Simulation summary

## KNbSe$_{2}$ [P-6m2]
r²SCAN+rVV10 results
crystallographic density D$_{x}$: 5.33 g/cm³
decomposition energy (negative if stable): 8 meV atom⁻¹
cohesive energy E$_{c}$: 4.47 eV/atom

## gamma-vanadium dihydride, ISPIN = 1
DFT (r2SCAN) results
crystallographic density D$_{x}$: 4.79 g/cm³
cohesive energy E$_{c}$: 3.35 eV/atom
density of states at the Fermi level: 0.443 per eV per atom
experiment: VH2 (Fm-3m): density = 4.51 g/cm³, cohesive energy = 3.42 eV per atom

## SnS2 [I41/amd]
r²SCAN+rVV10 results
crystallographic density D$_{x}$: 4.11 g/cm³
cohesive energy E$_{c}$: 3.51 eV/atom
experiment: SnS2 (P-3m1): density = 4.5 g/cm³ (288 to 298 K), cohesive energy = 3.49 eV per atom (heats of formation)

## CoCuBe2 [Fm-3m]
DFT (r2SCAN) results
crystallographic density D$_{x}$: 6.45 g/cm³
cohesive energy E$_{c}$: 4.23 eV/atom
density of states at the Fermi level: 0.23 per eV per atom

## zinc-blende lithium iodide
r²SCAN+rVV10 results
crystallographic density D$_{x}$: 3.46 g/cm³
decomposition energy (negative if stable): -943 meV atom⁻¹
cohesive energy E$_{c}$: 2.90 eV/atom
experiment: LiI (Fm-3m): density = 4.01 g/cm³ (initial density of shock-compression sample), cohesive energy = 128.5 kcal/mol

## AcCdInO$_{4}$ [P2$_{1}$/c]
DFT (r2SCAN) results
crystallographic density D$_{x}$: 8.36 g/cm³
decomposition energy (negative if stable): 72 meV atom⁻¹
cohesive energy E$_{c}$: 4.90 eV/atom

## KNa$_{2}$B$_{3}$O$_{6}$ [Cc]
DFT (r2SCAN) results
crystallographic density D$_{x}$: 2.46 g/cm³
decomposition energy (negative if stable): 16 meV atom⁻¹
cohesive energy E$_{c}$: 5.65 eV/atom

## ZrPdAu [Fdd2]
r²SCAN+rVV10 results
crystallographic density D$_{x}$: 12.27 g/cm³
cohesive energy E$_{c}$: 5.37 eV/atom
density of states at the Fermi level: 0.639 per eV per atom

## Si$_{3}$(PO$_{4}$)N$_{3}$ [R3m]
DFT (r2SCAN) results
crystallographic density D$_{x}$: 3.52 g/cm³
decomposition energy (negative if stable): 249 meV atom⁻¹
cohesive energy E$_{c}$: 5.70 eV/atom

## KGeCl3 [R-3]
r²SCAN+rVV10 results
crystallographic density D$_{x}$: 2.42 g/cm³
cohesive energy E$_{c}$: 3.26 eV/atom

## Sc$_{3}$HgC [Pm-3m]
DFT (r2SCAN) results
crystallographic density D$_{x}$: 6.25 g/cm³
decomposition energy (negative if stable): -64 meV atom⁻¹
cohesive energy E$_{c}$: 4.70 eV/atom
density of states at the Fermi level: 0.79 per eV per atom

## ZnSnTe$_{5}$ [I-4]
r²SCAN+rVV10 results
crystallographic density D$_{x}$: 5.95 g/cm³
decomposition energy (negative if stable): 36 meV atom⁻¹
cohesive energy E$_{c}$: 2.72 eV/atom

## BaMg$_{3}$Te$_{4}$ [I-42m]
r²SCAN+rVV10 results
crystallographic density D$_{x}$: 4.45 g/cm³
decomposition energy (negative if stable): 106 meV atom⁻¹
cohesive energy E$_{c}$: 3.41 eV/atom

## La2GeI2 [P-3m1]
r²SCAN+rVV10 results
crystallographic density D$_{x}$: 5.33 g/cm³
decomposition energy (negative if stable): -14 meV atom⁻¹
cohesive energy E$_{c}$: 4.57 eV/atom

## Li11Mn2Rh7O20 [P-1]
r²SCAN+U results
crystallographic density D$_{x}$: 5.60 g/cm³
decomposition energy (negative if stable): 16 meV atom⁻¹

## Cs2LuF5 [Amm2]
DFT (r2SCAN) results
crystallographic density D$_{x}$: 5.54 g/cm³
decomposition energy (negative if stable): 52 meV atom⁻¹
cohesive energy E$_{c}$: 4.91 eV/atom

## tetragonal titanium(II) hydride
DFT (PBEsol) results
crystallographic density D$_{x}$: 3.968 g/cm³
mean NN distance: 1.895 angstrom
length of lattice vector a: 3.177 angstrom
c: 4.137 angstrom
Ti-site bond length averaged over the 8 nearest neighbours: 1.895 angstrom
experiment: density = 3.9 g/cm³ (tetragonal), a = 4.44 Å (ε, face-centred tetragonal, face-centred tetragonal cell, cathodically formed hydride layer)

## stannite Cu$_{2}$CdSnTe$_{4}$
r²SCAN+rVV10 results
crystallographic density D$_{x}$: 6.07 g/cm³
decomposition energy (negative if stable): 12 meV atom⁻¹
cohesive energy E$_{c}$: 3.13 eV/atom
experiment: density = 6.127 g/cm³ (stannite, 300 K, X-ray)

## RbVBr$_{3}$ [P6$_{3}$/mmc]
r²SCAN+rVV10 results
crystallographic density D$_{x}$: 4.28 g/cm³
decomposition energy (negative if stable): -45 meV atom⁻¹
cohesive energy E$_{c}$: 3.65 eV/atom

## YPd$_{2}$Si [Pnma]
DFT (r2SCAN) results
crystallographic density D$_{x}$: 7.82 g/cm³
cohesive energy E$_{c}$: 5.25 eV/atom
density of states at the Fermi level: 0.36 per eV per atom

## Nd$_{8}$Ti$_{8}$O$_{19}$Se$_{9}$ [P4/mmm]
DFT (r2SCAN) results
crystallographic density D$_{x}$: 5.68 g/cm³
decomposition energy (negative if stable): 25 meV atom⁻¹

## NiRuIr$_{2}$ [I4/mmm]
DFT (r2SCAN) results
crystallographic density D$_{x}$: 17.11 g/cm³
decomposition energy (negative if stable): 64 meV atom⁻¹
cohesive energy E$_{c}$: 6.27 eV/atom
density of states at the Fermi level: 1.06 per eV per atom

## MnFe6PtN2 [P4/mmm]
DFT (r2SCAN) results
crystallographic density D$_{x}$: 8.98 g/cm³
cohesive energy E$_{c}$: 4.85 eV/atom
density of states at the Fermi level: 0.521 per eV per atom

## LaH$_{2}$ (lanthanum dihydride) [Pnma]
DFT (PBE) results
crystallographic density D$_{x}$: 5.63 g/cm³
decomposition energy (negative if stable): 137 meV atom⁻¹
cohesive energy E$_{c}$: 3.41 eV/atom
density of states at the Fermi level: 0.57 per eV per atom
experiment: LaH2 (Fm-3m): density = 5.12 g/cm³